{"compound": "tetragonal Bi1 Cu16 Hg7 In1 Si7 Te32", "space_group": "P-42m, #111", "method": "HSEsol", "magnetic moment [μB per atom]": 0.00}
{"compound": "triclinic H6 Ir1 Na2 O6", "space_group": "P-1, #2", "method": "r²SCAN+rVV10", "magnetic moment [μB per atom]": 0.00}
{"compound": "tetragonal Pd2 Pt1 Y5", "space_group": "I4/mcm, #140", "method": "r2SCAN", "magnetic moment [μB per atom]": 0.12}
{"compound": "hexagonal Al2 B4 C4 Ta3 Ti5", "space_group": "P6_3/mmc, #194", "method": "r2SCAN", "magnetic moment [μB per atom]": 0.00}